Computed values

CoGeTm (space group Pnma)
functional: r2SCAN
DOS at the Fermi level: 0.38 per eV per atom

CCuLa2Ni (space group P4/mmm)
functional: r2SCAN
DOS at the Fermi level: 0.83 per eV per atom

Hf3Mn4P4 (space group Immm)
functional: r2SCAN
DOS at the Fermi level: 0.55 per eV per atom

Ir4La2Sb3Zn (space group P-4m2)
functional: r2SCAN
DOS at the Fermi level: 0.42 per eV per atom

GaGe3Ni4 (space group Pmc2_1)
functional: r2SCAN
DOS at the Fermi level: 0.40 per eV per atom

Mg4PdAl (space group I422)
functional: r2SCAN
DOS at the Fermi level: 0.29 per eV per atom

HfTa3Mn8 (space group P3m1)
functional: r2SCAN
DOS at the Fermi level: 0.66 per eV per atom

MnZnZr2 (space group P4/mmm)
functional: r2SCAN
DOS at the Fermi level: 0.92 per eV per atom

Ba2IrO6 (space group P6_3mc)
functional: r2SCAN
DOS at the Fermi level: 0.38 per eV per atom

Hf2Zn2Ga (space group Cmmm)
functional: r2SCAN
DOS at the Fermi level: 0.39 per eV per atom

Th2IrAs2 (space group P63/mmc)
functional: r2SCAN
DOS at the Fermi level: 0.62 per eV per atom

Al2NiTb (space group Cmcm)
functional: r2SCAN
DOS at the Fermi level: 0.40 per eV per atom